DFT results

[r2SCAN+rVV10] VSbP (Immm): unit cell volume (Z = 16) = 904.3 Å³
[r2SCAN] TiMo₄Ga₂ (Pmm2, orthorhombic): cell volume V (70 atoms) = 1059 Å³
[r2SCAN] YGa3Al2N6 (P-4m2): conventional cell volume = 144.4 Å³, number of formula units Z = 1
[r2SCAN] Tc3As7 (R3): unit-cell volume (hexagonal axes) = 556.2 Å³, number of formula units Z = 3